DFT results

compound & space group & system & functional & remark & result \\
\hline
Bi2Te2Se & P21/m & - & r²SCAN and r²SCAN+rVV10 & - & electronic permittivity 23.9; ionic permittivity 77.2; refractive index 4.88; birefringence 1.386; reflectance below the gap 0.436; electronic polarisability 34.9 Å³ per formula unit \\
R-3m SnSb$_{2}$Te$_{4}$(0001)/R-3m B(10-11) & - & - & r²SCAN+rVV10 & - & shortest distance across 2.25 Å; interface dipole -0.631 eV \\
CdAl$_{4}$As$_{4}$Se & R3m & $\mathrm{V_{Se}}$ defect & r²SCAN with HSE06 band edges & further charges may be stable & transition level above valence band (+2/0) 0.32 eV; transition level below conduction band (+2/0) 1.92 eV; transition level above valence band (0/-1) 1.73 eV; transition level below conduction band (0/-1) 0.51 eV; transition level above valence band (-1/-2) 1.90 eV; transition level below conduction band (-1/-2) 0.34 eV \\
AuScSe$_{2}$ & R-3m & - & r²SCAN+rVV10 & - & energy above hull 106 meV/atom; cohesive energy 4.51 eV/atom; density 6.49 g/cm³; formation energy with spin-orbit coupling -1.134 eV/atom \\